Task: estimate the PET-OMat-S (machine-learned potential) result for Li₂CaSiTe₄ in No. 121.
Answer: ΔHf -0.79 eV atom⁻¹

Task: estimate the DFT (r2SCAN) result for ZnAu₂Sr in No. 166.
Answer: interband ε2 at 0.5 eV 34, interband ε2 at 0.75 eV 40, interband ε2 at 1 eV 23, interband ε2 at 1.25 eV 16, interband ε2 at 1.5 eV 13 and interband ε2 at 2 eV 8.9